Calculated properties

hybrid DFT (HSE06) predicts that a neutral Co vacancy in Na2AuCoO4 [Amm2] (32-atom cell) (remark: not the ground state) has a calculated energy gap between occupied and unoccupied states of 1.088 eV, a net spin magnetisation per cell of 5 μB and a largest on-site spin moment of 2.313 μB.
HSE06+D3(BJ) predicts that sulphotsumoite (Bi3Te2S) has a calculated energy gap between occupied and unoccupied states of 0.058 eV.
r²SCAN-L gives rhombohedral FeCuO3 [R-3, rhombohedral] (remark: not the ground state) a calculated energy gap between occupied and unoccupied states of 0.000 eV.
hybrid DFT (HSE06) gives Hg substituting for Ag in LiAgAl2Se4 [I-42m] (1 in 5) (remark: doubtful: a missing or small moment may come from starting with too little spin, or none) a calculated energy gap between occupied and unoccupied states of 0.000 eV.
vdW-DF-C09 gives a neutral Si vacancy (site 1 of 4) in PbSi2C3 [P3m1] (36-atom cell) a calculated energy gap between occupied and unoccupied states of 0.000 eV.
hybrid DFT (HSE06) predicts that a neutral K vacancy in KLi6TaO6 [R-3m] (56-atom cell) (remark: doubtful: the run may have ended in a false, metastable or unconverged electronic or spin state) has a calculated energy gap between occupied and unoccupied states of 0.000 eV.
DFT-PBEsol gives Ti-site Sb (Sb_Ti) (site 1 of 2) in monoclinic Cu2Ti3O8 [C2/m, monoclinic] (1-in-6 replacement) (remark: not the ground state) a calculated energy gap between occupied and unoccupied states of 0.000 eV.
HISS+SOC gives a neutral Au antisite on the As site (Au_As) in hexagonal Sr2Au2PAs [P-6m2, hexagonal] (24 atoms/cell) a calculated energy gap between occupied and unoccupied states of 0.000 eV.
Hartree-Fock predicts that cubic perovskite RbUO3 has a calculated energy gap between occupied and unoccupied states of 13.76 eV.
revTPSS gives a neutral S antisite on the Se site (S_Se) (site 1 of 2) in rhombohedral Cd4SSe2Te [R3m, rhombohedral] (32 atoms/cell) a calculated energy gap between occupied and unoccupied states of 0.142 eV.
DD-r²SCANH gives a neutral O vacancy in PbO [I4/m] (24-atom cell) a calculated energy gap between occupied and unoccupied states of 1.381 eV.
hybrid DFT (HSE06) gives Se substituting for Sb (site 1 of 3) in In5GaP3Sb3 [P3m1] (1 in 9) a calculated energy gap between occupied and unoccupied states of 0.000 eV.
DFT (LDA) gives a neutral Si vacancy defect (v_Si) (site 2 of 5) in rhombohedral Ge4Si7C [R3, rhombohedral] (24 atoms/cell) (remark: doubtful: the moment doesn't fit the electron count, so bands are partly filled on this k-mesh) a calculated energy gap between occupied and unoccupied states of 0.000 eV.
DFT-PBEsol gives As-site Sn (Sn_As) (site 6 of 6) in monoclinic Ga8PAs6Sb [Pm, monoclinic] (1-in-12 replacement) a calculated energy gap between occupied and unoccupied states of 0.000 eV.